formula, symmetry, functional, heat capacity at constant pressure at 300 K by r2SCAN [J/(mol K)]
lead bismuth oxyiodide (PbBiO2I), Cmcm, "r2SCAN, quasi-harmonic to first order, at constant pressure", 116.0
CrLuB4, Pbam, "r2SCAN, quasi-harmonic to first order, at constant pressure, with the electrons' part, if any", 95.4
GaCoFeSi, F-43m, "r2SCAN, quasi-harmonic to first order, at constant pressure, with the electrons' part, if any", 92.8
MgEu2Si2O7, P-42_1m, "r2SCAN, quasi-harmonic to first order, at constant pressure, with the electrons' part, if any", 215